compound, symmetry, method, result
CuNiSi, #189, DFT (r2SCAN), volume of the unit cell 105.9 Å³; number of atoms in the cell 9
Nb2TaAsO10, #6, DFT (r2SCAN), volume of the unit cell 186.1 Å³; number of formula units Z 1
TiSi2N4, #122, DFT-PBE, volume of the unit cell 299.8 Å³; number of formula units Z 4; volume per atom 10.71 Å³
V4Ta2N3, #12, vdW-DF3-opt1, volume of the unit cell (18 atoms) 203.4 Å³; volume per atom 11.30 Å³
HfWMo2N4, C2/m, DFT (r2SCAN), volume of the unit cell (16 atoms) 167.7 Å³
MgScZn, P-62m, BEEF-vdW, volume of the unit cell 182.0 Å³; number of formula units Z 3
MnKCs2O4, #31, r2SCAN+U, volume of the unit cell 338.4 Å³; number of formula units Z 2
PdBa3As4, #71, r2SCAN+rVV10, volume of the unit cell 482.2 Å³; number of atoms in the cell 16; volume per atom 30.14 Å³
Sn3SbO4F3, #146, DFT (r2SCAN), volume of the unit cell (hexagonal axes) 585.6 Å³; number of atoms in the cell 33
Ag3Ti, #194, MACE-MPA-0 (machine-learned potential), volume of the unit cell 140.2 Å³; number of formula units Z 2
SnCuRhTi, #216, DFT (r2SCAN), volume of the unit cell 245.4 Å³; number of atoms in the cell 16
Ta2AgLiO6, #146, MACE-MPA-0+D3(BJ) (machine-learned potential), volume of the unit cell (hexagonal axes) 348.2 Å³; number of formula units Z 3; volume per atom 11.61 Å³
Ag2LaBaSb2, #164, DFT-PBEsol, volume of the unit cell 168.8 Å³; number of atoms in the cell 6
Li2GeN2, I4/mmm, DFT (r2SCAN), volume of the unit cell 147.7 Å³; number of atoms in the cell 10; volume per atom 14.77 Å³
ZnSnO2, #99, DFT (LDA), volume of the unit cell 64.22 Å³; number of formula units Z 1
BaNa2S2, #164, r2SCAN+rVV10, volume of the unit cell 133.3 Å³; number of atoms in the cell 5